With DFT-r2SCAN, we obtain for vanadyl arsenate (space group Cc, monoclinic) (element: Li) a calculated band gap after filling with lithium of 1.10 eV.